r2SCAN meta-GGA predicts that Hf3Ni4Ge4 (Immm, No. 71) has a frequency increase Δω of the highest Raman mode on a linear contraction of 1% of 16.7 cm⁻¹.

r2SCAN meta-GGA gives Sr2Al6O11 (Pnnm, No. 58) an average frequency weighted by the Sr partial VDOS of 122 cm⁻¹, an average frequency weighted by the Al partial VDOS of 472 cm⁻¹ and an average frequency weighted by the O partial VDOS of 490 cm⁻¹.

r2SCAN meta-GGA predicts that BaRh2Al9 (P6/mmm, No. 191) has a 5p-projected electron count per Ba site in the occupied bands of 5.9, a barium 5p band centre (filled states only, Fermi level at zero) of -14.04 eV, a 4d-projected electron count per Rh site in the occupied bands of 8.5, a rhodium 4d band centre (filled states only, Fermi level at zero) of -3.90 eV, a 3p-projected electron count per Al site in the occupied bands of 2.2 and an aluminum 3p band centre (filled states only, Fermi level at zero) of -3.50 eV.

Experimentally, the interface of SrHfO3 with Ge has a valence band offset of 3.27 eV (Ge's edge is the higher). r²SCAN+rVV10 with HSE06 band edges gives orthorhombic SrHfO3(001) on cubic Ge(110), lattice match 2 a band offset VBM(film) − VBM(substrate) of -4.38 eV and a band offset CBM(film) − CBM(substrate) of 0.694 eV.

r²SCAN+U predicts that FeSbO2 (R-3m, No. 166) has a formation energy relative to the convex hull of 191 meV atom⁻¹, a ρ_calc of 6.32 g/cm^3 and a formation energy E_f calculated with spin–orbit coupling (SOC) of -1.188 eV/atom.

r2SCAN meta-GGA predicts that ZrNi3Ga2 (P63/mmc) has an absorptive part of the interband relative permittivity at 0.5 eV of 77, an absorptive part of the interband relative permittivity at 0.75 eV of 42, an absorptive part of the interband relative permittivity at 1 eV of 26, an absorptive part of the interband relative permittivity at 1.25 eV of 19, an absorptive part of the interband relative permittivity at 1.5 eV of 18 and an absorptive part of the interband relative permittivity at 2 eV of 18.

r²SCAN with HSE06 band edges predicts that substitutional Li on the Zn site in Zn3InGaO6 (R3m, No. 160) (under growth conditions most conducive to the defect, on the 3a site at (0, 0, 0.12)) has a midgap formation energy of 1.22 eV.

r²SCAN+rVV10 predicts that Ca2Ga2Se2S3 (P-3m1, No. 164) has a S c-axis RMS displacement at 298 K of 0.098 angstrom and a 298 K rms displacement ⟨u_⊥c²⟩^(1/2) of sulfur atoms of 0.105 angstrom.

MEAM (force field) gives L12-ordered Fe3Pt ((110) plane strained biaxially by +1.2%) a lowest zone-centre optic mode frequency (negative when imaginary) of 139.1 cm⁻¹.

r²SCAN+rVV10 gives Ga2Te3 (gallium(III) telluride) (Imm2, No. 44) (calculated at 600 K) a frequency below which phonons contribute 50% of κ_L in 100 nm grains of 42 cm⁻¹ and a frequency below which phonons contribute 90% of κ_L in 100 nm grains of 77 cm⁻¹.

AM05 predicts that CrAu5 (Cmmm, No. 65) has an average DOS within approximately ±0.2 eV of the Fermi level of 0.434 states/eV per atom, a DOS spin polarization near E_F of 5.26 % and a largest atomic spin magnetic moment of 3.574 μB.

rVV10 predicts that LiSr2AgO4 (P4/mmm, No. 123) (+1.5% uniaxial strain parallel to [001]) has a lowest zone-centre optic mode frequency (negative when imaginary) of 93.17 cm⁻¹.

r2SCAN meta-GGA gives Cs3RbBr4 (Cmmm) (remark: doubtful) a directional harmonic mean hole mass ⟨1/m_h*⟩⁻¹ of 1.604 m_e.

DFT (PBEsol) gives a (111)-oriented film of CmPd3 (thickness t ≈ 7 Å) (remark: not the ground state) a length of lattice vector a of 5.782 angstrom, an average nearest-neighbor distance ⟨d_NN⟩ of 2.828 angstrom and a thickness t measured between outermost atomic centres of 4.884 angstrom.

DFT (PBEsol) gives TiNbMoCu (Pmmm, No. 47) ((001) plane strained biaxially by +0.5%) a volume of 15.2 A^3/atom.

HSE06 hybrid DFT gives LiAc2PtO6 (P21/c, No. 14) a maximum absolute local magnetic moment on Pt (atomic-sphere integration) of 0.38 μB and a maximum absolute local magnetic moment on O (atomic-sphere integration) of 0.10 μB.

r²SCAN+rVV10 predicts that a self-localized electron in AgIn2PSe2 (I-4m2, No. 119) (remark: no self-trapped carrier was found) has a self-trapping energy of 0.00 eV.

HSE06 hybrid DFT gives B4AsP3 (P-43m, No. 215) a formation energy of -0.39 eV/atom.

r²SCAN+U predicts that Mg3Pd5Ti3O19 (P-1) has a volume of 10.4 A^3/atom.

r2SCAN meta-GGA predicts that NdBC (P212121, No. 19) has an elastic stiffness constant C11 of 206 GPa, an elastic stiffness constant C12 of 63.6 GPa, an elastic stiffness constant C13 of 60.5 GPa, an elastic stiffness constant C22 of 222 GPa, an elastic stiffness constant C23 of 47.2 GPa and an elastic stiffness constant C33 of 256 GPa.

Measurements on Mg2MnO4 (Fd-3m) find a density of 3630 kg/m³. r²SCAN+U predicts that Mg2MnO4 (Cmmm) has a modulus of elasticity in shear of 95.4 GPa, a Young's modulus of elasticity of 231 GPa, a Poisson's ratio of 0.21, a ρ_calc of 3.86 g/cm^3, a bulk modulus under hydrostatic loading of 132 GPa and a universal elastic anisotropy index of 0.28.

r²SCAN+rVV10 predicts that Pt3Te8 (R-3, No. 148) has a ρ_calc of 9.66 g/cm^3.

HSE06 hybrid DFT gives Cs2Sb3O(PO4)3 (P-1, No. 2) a computed band-gap energy of 5.13 eV.

r2SCAN meta-GGA gives NaBS2O8 (P2/c, No. 13) a ν of the strongest IR band of 862 cm⁻¹, an integrated intensity of the strongest infrared absorption band of 2155 km/mol, a summed IR intensity ΣI_IR of 7631 km/mol and a maximum polar-mode LO frequency ω_LO of 1422 cm⁻¹.

r2SCAN meta-GGA gives Y2PdPt (Pmn21, No. 31) a formation energy of -1.15 eV/atom.

r2SCAN meta-GGA gives Sr2MgPt3As4 (P-4m2, No. 115) a computed band-gap energy of 0.00 eV.

DFT (PBEsol) predicts that Cr2TiNbN4 (Cm, No. 8) has a length of lattice vector a of 19.37 angstrom, a cell length b of 2.980 angstrom, a lattice parameter c of 5.117 angstrom, a ρ_calc of 6.792 g/cm^3 and a conventional-cell β of 95.28 degrees.

r2SCAN meta-GGA gives VFeB4 (P6/mmm, No. 191) a DOS at E_F of 0.15 per eV per atom.

r²SCAN+SOC predicts that CdZn3Se4 (P-43m) has a thermopower of the undoped material at 900 K assuming DOS-proportional scattering of -800 μV K⁻¹.

r²SCAN+rVV10 gives Hg2InCl (Cmcm, No. 63) a CIE L* of 80, a CIE a* of -3, a CIELAB yellow-blue coordinate b* of -3 and a CIELAB chroma of 4.

r2SCAN meta-GGA predicts that ScCuAl (Imma, No. 74) has a CIE L* of 78, a CIE a* of 3, a CIELAB yellow-blue coordinate b* of 14 and a CIELAB chroma of 14.

r²SCAN+rVV10 gives TlAgNpBr6 (P-31c, No. 163) a size of the spin moment per neptunium atom with spin-orbit interaction included of 2.84 μB and a total spin moment M_spin with spin–orbit coupling (SOC) of 2.88 μB per formula unit.